DFT results

We ran PET-OMAD-S (machine-learned potential) on Ga3P2Sb (P3m1) and found that its cell volume V is 136.0 Å³ and its number of atoms in the cell is 6. When ScPtCu (I4mm) is calculated with DFT-PBEsol, the cell volume V (6 atoms) is 93.58 Å³. We ran DFT (r2SCAN) on PbSnO3 (P-31m) and found that its unit-cell volume is 237.0 Å³, its number of atoms in the cell is 10 and its volume per atom is 23.70 Å³. We ran MACE-MPA-0 (machine-learned potential) on V3NiO8 (Cm) and found that its volume of the unit cell (Z = 2) is 288.7 Å³ and its volume per atom is 12.03 Å³. We ran DFT (r2SCAN) on Ni2HfSb (P63/mmc) and found that its volume of the unit cell (8 atoms) is 124.4 Å³. When Ag3Sc2AlO6 (C2/m) is calculated with MACE-MPA-0+D3(BJ) (machine-learned potential), the unit cell volume is 309.5 Å³, the number of atoms in the cell is 24 and the volume per atom is 12.90 Å³. We ran DFT (r2SCAN) on NaCaBO3 (Pc) and found that its conventional cell volume is 573.1 Å³ and its number of formula units Z is 8. We ran hybrid DFT (HSE06) on Hg6S2Te3Se (Cm) and found that its cell volume V is 747.5 Å³ and its number of formula units Z is 2.